Calculated properties

[DFT-r2SCAN] TaCo3 in I4/mmm: unit cell volume (Z = 2) = 96.88 Å³, volume per atom = 12.11 Å³
[DFT-r2SCAN] SrMg in Cmmm: unit-cell volume (Z = 2) = 147.7 Å³, volume per atom = 36.93 Å³
[DFT-r2SCAN] MnZrHf₄Sb₂ in I4/mcm: unit cell volume (32 atoms) = 666.6 Å³
[DFT (LDA)] Pd₅FeRu₂ in I4/mmm (remark: not the ground state): unit cell volume (16 atoms) = 217.8 Å³
[DFT-PBE] NbTa₃O₈ in P2/m: unit cell volume = 144.2 Å³, number of formula units Z = 1
[DFT (LDA)] B20 RhSi in P213: cell volume = 101.0 Å³, number of formula units Z = 4
[DFT-r2SCAN] Hg₅Gd in Cmmm: unit cell volume = 289.7 Å³, number of atoms in the cell = 12
[PET-OMAD-S (machine-learned potential)] Pd₆Ba₃P₃Sb₂As in Cm: unit cell volume (Z = 2) = 653.6 Å³, volume per atom = 21.79 Å³
[r²SCAN+U] quadruple perovskite Cr₄Mn₃LaO₁₂: volume of the unit cell = 406.8 Å³, number of atoms in the cell = 40
[DFT-r2SCAN] CuAsSe in Pbcn: unit cell volume (Z = 24) = 1541 Å³
[DFT-PBEsol] Rh₁₀MoV in Imm2: unit cell volume = 324.8 Å³, number of formula units Z = 2
[DFT-PBE] Al₄SbAs₃ in P4̄3m: unit-cell volume = 201.0 Å³, number of formula units Z = 1, volume per atom = 25.13 Å³
[r²SCAN+U] cubic perovskite CoSrO₃ in Pm3̄m: volume of the conventional unit cell = 56.10 Å³, number of formula units Z = 1
[SCAN] BiO₄I in Pca2₁: conventional cell volume (24 atoms) = 357.1 Å³
[DFT-PBEsol] InNi₂Ag in F4̄3m: unit cell volume (Z = 4) = 228.2 Å³
[PET-OMat-S (machine-learned potential)] AgNiSe₂S₂ in P2/m: unit cell volume (6 atoms) = 116.0 Å³